DFT-r2SCAN run on zirconium disilicide (ZrSi2) [Cmcm, orthorhombic], absolute temperature 600 K finished: frequency below which heat is carried (50%) = 125 cm-1, frequency below which heat is carried (90%) = 240 cm-1
DFT-r2SCAN run on TaMnCoAl [F-43m, cubic], absolute temperature 600 K finished: frequency below which heat is carried (50%) = 77 cm-1, frequency below which heat is carried (90%) = 169 cm-1
DFT-r2SCAN run on FeCo [Fd-3m], at 300 K finished: frequency below which heat is carried (50%) = 184 cm-1, frequency below which heat is carried (90%) = 241 cm-1
DFT-r2SCAN run on calcite-type scandium borate [R-3c, rhombohedral], absolute temperature 300 K finished: frequency below which heat is carried (50%) = 133 cm-1, frequency below which heat is carried (90%) = 264 cm-1
DFT-r2SCAN run on durangite (NaAl(AsO4)F), absolute temperature 600 K finished: frequency below which heat is carried (50%) = 81 cm-1, frequency below which heat is carried (90%) = 410 cm-1
DFT-r2SCAN run on NaSi2N3 [Cmc2_1, orthorhombic], absolute temperature 300 K finished: frequency below which heat is carried (50%) = 102 cm-1, frequency below which heat is carried (90%) = 326 cm-1
DFT-r2SCAN run on ordered Sn0.25Ge0.75O2 [Immm, orthorhombic], absolute temperature 600 K finished: frequency below which heat is carried (50%) = 109 cm-1, frequency below which heat is carried (90%) = 324 cm-1
r²SCAN+U run on MnAlO3 [P-1], at 600 K finished: frequency below which heat is carried (50%) = 118 cm-1, frequency below which heat is carried (90%) = 370 cm-1